Computed values

- Mn2Pt9As (P4/mmm): r²SCAN Fermi-level density of states g(EF) in the presence of SOC 0.67 per eV per atom
- Na2PdPtIn4 (Amm2): r²SCAN Fermi-level density of states g(EF) in the presence of SOC 0.37 per eV per atom
- orthorhombic AlGa2Hf3Ir2Ni (No. 38): r²SCAN Fermi-level density of states g(EF) in the presence of SOC 0.18 per eV per atom
- rhombohedral H6Mn2PaTa (No. 166): r²SCAN Fermi-level density of states g(EF) in the presence of SOC 0.05 per eV per atom
- MgPtIn4 (I4/mcm): r²SCAN Fermi-level density of states g(EF) in the presence of SOC 0.36 per eV per atom
- monoclinic HfNb2Ta8 (No. 12): r²SCAN Fermi-level density of states g(EF) in the presence of SOC 1.35 per eV per atom, E_coh (SOC) 7.13 eV per atom
- trigonal CaP2Pt2Y (No. 164): r²SCAN Fermi-level density of states g(EF) in the presence of SOC 0.20 per eV per atom, E_coh (SOC) 5.26 eV per atom
- tetragonal La2Rh5Sb2 (No. 123): r²SCAN Fermi-level density of states g(EF) in the presence of SOC 0.45 per eV per atom
- orthorhombic Al2NiPt2ZnZr3 (No. 38): r²SCAN Fermi-level density of states g(EF) in the presence of SOC 0.54 per eV per atom, E_coh (SOC) 5.39 eV per atom
- monoclinic FeSbTe (No. 10): r²SCAN Fermi-level density of states g(EF) in the presence of SOC 0.34 per eV per atom
- Ni3In2Te2 (R-3m): r²SCAN Fermi-level density of states g(EF) in the presence of SOC 0.49 per eV per atom
- cubic O4Pt3 (No. 223): r²SCAN Fermi-level density of states g(EF) in the presence of SOC 0.67 per eV per atom, E_coh (SOC) 4.42 eV per atom
- Pt2CdZn (P4/mmm): r²SCAN Fermi-level density of states g(EF) in the presence of SOC 0.22 per eV per atom
- TaNb6Pt (Amm2): r²SCAN Fermi-level density of states g(EF) in the presence of SOC 0.59 per eV per atom, E_coh (SOC) 6.58 eV per atom
- hexagonal InNi3Sn5 (No. 191): r²SCAN Fermi-level density of states g(EF) in the presence of SOC 0.62 per eV per atom
- monoclinic CaRh3Sb2 (No. 12): r²SCAN Fermi-level density of states g(EF) in the presence of SOC 0.46 per eV per atom